Calculated properties

With DFT (PBEsol), we obtain for CaPbC₄N₄S₄ in C2 a volume of the conventional unit cell (28 atoms) of 490.5 Å³ and a volume per atom of 17.52 Å³.

Calculations on Cu₆SnSb in Fm-3m with TPSS yield a volume of the conventional unit cell of 453.2 Å³ and a number of formula units Z of 4.

Calculations on CaS2 in Immm with DFT (PBEsol) yield a volume of the conventional unit cell (Z = 2) of 135.1 Å³ and a volume per atom of 22.52 Å³.

Calculations on NdPdPb2 in Cmcm with PET-OMat-S (machine-learned potential) yield a volume of the conventional unit cell (Z = 4) of 434.4 Å³.

Calculations on Mg₃GeSb₄(BF₄)₄F₁₈ in R3 with r2SCAN+rVV10 yield a volume of the conventional unit cell (hexagonal axes, Z = 3) of 1776 Å³.

Calculations on hcp cadmium with DFT (PBE) yield a volume of the conventional unit cell of 45.61 Å³, a number of atoms in the cell of 2 and a volume per atom of 22.81 Å³.

Calculations on Na₄HClBr₂ in P2/m with SOGGA yield a volume of the conventional unit cell (Z = 1) of 178.9 Å³.

Calculations on In₅AlN₄P₂ in Cm with PET-MAD-S 1.6 (machine-learned potential) yield a volume of the conventional unit cell of 417.6 Å³ and a number of formula units Z of 2.

Calculations on Mg₂SnF₆ in C2 with HSE06 hybrid DFT yield a volume of the conventional unit cell of 261.4 Å³ and a number of atoms in the cell of 18.

With r2SCAN meta-GGA, we obtain for Mg₂CoIrGe₂ in Ibam a volume of the conventional unit cell (Z = 4) of 391.4 Å³.

With r2SCAN meta-GGA, we obtain for KCuAl₂Te₄ in I4₁/acd a volume of the conventional unit cell of 4260 Å³ and a number of atoms in the cell of 128.

Calculations on ZrSnO₄ in P2₁/c with r2SCAN meta-GGA yield a volume of the conventional unit cell (Z = 2) of 150.0 Å³ and a volume per atom of 12.50 Å³.